compound  symmetry  method  result
Cd₂SSe  Pmmn  SevenNet-0 (machine-learned potential)  volume of the conventional unit cell 178.7 Å³; number of atoms in the cell 8
Mo₃S₃Se₂Te  P3m1  r²SCAN+D3(BJ)  conventional cell volume 178.1 Å³; number of formula units Z 1; volume per atom 19.79 Å³
SrCu₃AuSb₂  R3m  LDA  unit cell volume (hexagonal axes) 399.2 Å³; number of atoms in the cell 21
high-pressure clinoenstatite (magnesium metasilicate)  C2/c  optPBE-vdW  conventional cell volume 415.3 Å³; number of atoms in the cell 40